Calculated properties

When Ti3NbIn2N2 (P3m1, No. 156) is calculated with DFT (r2SCAN), the conventional cell volume is 116.6 Å³ and the number of formula units Z is 1.

When TaMo6 (R-3m, No. 166) is calculated with hybrid DFT (HSE06), the conventional cell volume (hexagonal axes) is 330.3 Å³ and the number of formula units Z is 3.

We ran DFT (r2SCAN) on PdPt2 (C2/m, No. 12) and found that its conventional cell volume (Z = 4) is 182.1 Å³.

When CaCu5-type LaCu5 (P6/mmm, No. 191) is calculated with PET-OMAD-S (machine-learned potential), the conventional cell volume (6 atoms) is 91.63 Å³ and the volume per atom is 15.27 Å³.

We ran DFT (PBEsol) on TaRu3Ge2 (P4/mmm, No. 123) and found that its conventional cell volume is 84.63 Å³ and its number of formula units Z is 1.

When InPS4 (I-4, No. 82) is calculated with optB88-vdW, the conventional cell volume is 294.3 Å³ and the number of formula units Z is 2.

When Hg2Zn3S5 (Cm, No. 8) is calculated with SevenNet-l3i5 (machine-learned potential), the conventional cell volume is 456.5 Å³ and the number of atoms in the cell is 20.

When Ge2BiSbTe5 (Cm, No. 8) is calculated with DFT (PBEsol), the conventional cell volume is 551.4 Å³ and the number of formula units Z is 2.

When C8H7BrSe2 (P-1, No. 2) is calculated with r2SCAN+D3(BJ), the conventional cell volume is 459.5 Å³ and the number of formula units Z is 2.

When CrMn4B3 (I4/mcm, No. 140) is calculated with DFT (r2SCAN), the conventional cell volume (Z = 4) is 297.6 Å³.

We ran HSE12+SOC on SrCa5S6 (C2/m) and found that its conventional cell volume (Z = 2) is 571.5 Å³ and its volume per atom is 23.81 Å³.

We ran r2SCAN+rVV10 on palmierite-type Ba3Nb2O8 and found that its conventional cell volume (hexagonal axes, Z = 3) is 668.0 Å³ and its volume per atom is 17.13 Å³.

When V3InN4 (Pm-3m, No. 221) is calculated with MACE-MPA-0 (machine-learned potential) (remark: not the ground state), the conventional cell volume is 81.90 Å³ and the number of atoms in the cell is 8.

We ran DFT (r2SCAN) on Ti2Nb2C3 (C2/m, No. 12) and found that its conventional cell volume (Z = 2) is 168.6 Å³.

When Mg3GaO (Pm-3m, No. 221) is calculated with AM05, the conventional cell volume (5 atoms) is 76.68 Å³.

We ran PET-MAD-S 1.6 (machine-learned potential) on CsBiO2 (C2/c, No. 15) and found that its conventional cell volume is 393.0 Å³ and its number of formula units Z is 4.

We ran DFT (r2SCAN) on AlSb and found that its conventional cell volume (Z = 4) is 236.5 Å³.

When NaC5AsO (R3m, No. 160) is calculated with r2SCAN+rVV10, the conventional cell volume (hexagonal axes, Z = 3) is 439.0 Å³ and the volume per atom is 18.29 Å³.

We ran DFT (r2SCAN) on SrIrNiZn (R3m) and found that its conventional cell volume (hexagonal axes) is 242.8 Å³ and its number of atoms in the cell is 12.

When HfMo2N3 (Cm, No. 8) is calculated with DFT (PBE), the conventional cell volume (Z = 4) is 257.3 Å³.

When Mg4CdHgSe6 (P1, No. 1) is calculated with DFT (r2SCAN), the conventional cell volume is 325.6 Å³ and the number of formula units Z is 1.

We ran rVV10 on PbHg2SeTe2 (P3m1) and found that its conventional cell volume (Z = 1) is 179.3 Å³ and its volume per atom is 29.88 Å³.

When SrLiAs (P-6m2) is calculated with r2SCAN+SOC, the conventional cell volume (3 atoms) is 72.43 Å³ and the volume per atom is 24.14 Å³.

We ran MACE-MPA-0+D3(BJ) (machine-learned potential) on Ag2CdSiSeTe3 (Cm, No. 8) and found that its conventional cell volume is 472.0 Å³, its number of formula units Z is 2 and its volume per atom is 29.50 Å³.